First-principles data

## BaPbSi3O9 in P-6c2
r2SCAN results
unit cell volume: 406.8 Å³
number of atoms in the cell: 28

## Ga2Cr2Er in I4/mmm, no. 139
MACE-MPA-0 (machine-learned potential) results
volume of the conventional unit cell: 176.4 Å³
number of atoms in the cell: 10
volume per atom: 17.64 Å³

## SiO2 in P21/c
PBEsol results
unit cell volume (24 atoms): 354.9 Å³

## HgTe in F-43m
WC results
volume of the conventional unit cell: 277.1 Å³
number of atoms in the cell: 8
volume per atom: 34.63 Å³

## VGaMg2O6 in R3, no. 146
SevenNet-l3i5 (machine-learned potential) results
volume of the conventional unit cell (hexagonal axes): 311.3 Å³
number of formula units Z: 3
volume per atom: 10.38 Å³

## Mo2RuTe4 in P-1, no. 2
r2SCAN+rVV10 results
unit cell volume: 352.7 Å³
number of atoms in the cell: 14

## AlN
PET-OMat-S (machine-learned potential) results
unit cell volume (Z = 2): 42.53 Å³

## InAuAgBSe4 in I-4, no. 82
r2SCAN results
unit cell volume: 372.3 Å³
number of atoms in the cell: 16

## GdN in Fm-3m, no. 225
SevenNet-l3i5 (machine-learned potential) results
cell volume (Z = 4): 124.1 Å³
volume per atom: 15.52 Å³

## Mn3CaGe2 in P6_3/mmc, no. 194
r2SCAN results
volume of the conventional unit cell: 223.3 Å³
number of atoms in the cell: 12
volume per atom: 18.61 Å³

## CoSc4 in I4/m, no. 87
PBEsol results
unit-cell volume (Z = 2): 200.4 Å³
volume per atom: 20.04 Å³

## AuCu in P6/mmm, no. 191
r2SCAN+D3(BJ)-ATM results
unit-cell volume (Z = 3): 97.60 Å³

## PtSeTe in P3m1, no. 156
PBE results
unit cell volume: 72.55 Å³
number of atoms in the cell: 3

## CS2 in P4_2/mnm, no. 136
rVV10 results
cell volume V: 154.8 Å³
number of atoms in the cell: 6
volume per atom: 25.81 Å³

## Zn2Hg3Te5 in I-4m2, no. 119
r2SCAN+D3(BJ) results
unit cell volume: 639.5 Å³
number of formula units Z: 2

## Ta23HfC12 in P3m1, no. 156
r2SCAN results
unit cell volume (Z = 1): 500.0 Å³
volume per atom: 13.89 Å³